First-principles data

Q: What does r²SCAN, against HSE06's band edges give for Mg at an interstitial site ($\mathrm{Mg_{i}}$) in thortveitite-type indium disilicate?
A: The depth of the deepest CTL from the closest band edge is 1.17 eV.

Q: What does r²SCAN+rVV10, against HSE06's band edges give for Ge on As's site in As4Se3 (Pnma)?
A: The depth of the deepest CTL from the closest band edge is 0.34 eV and the dopant acceptor level above the VBM is 0.34 eV.

Task: estimate the a hydrogen-like model (on r²SCAN+rVV10's band mass) result for interstitial H in SrSbSe2F (P4/nmm) (remark: a hydrogen-like estimate).
Answer: depth of the deepest CTL from the closest band edge 0.00 eV and donor transition level below the conduction band minimum 0.00 eV

Task: estimate the r²SCAN+rVV10, against HSE06's band edges result for Al on Si's site in Be2SiS2Br4 (Ibam) (remark: relaxed again to a volume 9% smaller than its try's).
Answer: depth of the deepest CTL from the closest band edge 1.03 eV, acceptor level position above E$_{v}$ 1.03 eV, classical energy barrier to non-radiative capture at the defect 17.88 eV and photon energy at the acceptor emission maximum 3.12 eV

Task: estimate the a hydrogen-like model (on r²SCAN's band mass) result for Li at the Zn position (LiZn) in ordered chalcopyrite zinc tin phosphide (remark: a hydrogen-like estimate).
Answer: depth of the deepest CTL from the closest band edge 0.04 eV and dopant acceptor level above the VBM 0.04 eV

Q: What does r²SCAN+rVV10, against HSE06's band edges give for H at an interstitial site ($\mathrm{H_{i}}$) in orthorhombic ordered Ge$_{0.5}$Si$_{0.5}$SbAs (Pnma)?
A: The depth of the deepest CTL from the closest band edge is 0.51 eV, the donor transition level below the conduction band minimum is 0.51 eV, the acceptor level position above E$_{v}$ is 0.77 eV and the formation energy of interstitial H⁺ with the Fermi level at the valence band maximum is 0.79 eV.